Computed values

[r²SCAN] Ca6Ag5Ge (space group Cmmm, orthorhombic): ρλ figure of merit along the worst transport axis = 19.3 ×10⁻¹⁶ Ω m²
[r²SCAN] Zr2NiRh (space group P21/m): ρλ figure of merit along the worst transport axis = 14.8 ×10⁻¹⁶ Ω m²
[r²SCAN] Ta2Nb2Ru (space group I4/mmm, tetragonal): ρλ figure of merit along the worst transport axis = 24.3 ×10⁻¹⁶ Ω m²
[r²SCAN] Ca2Zn5Sn (space group Cmcm, orthorhombic): ρλ figure of merit along the worst transport axis = 22.5 ×10⁻¹⁶ Ω m²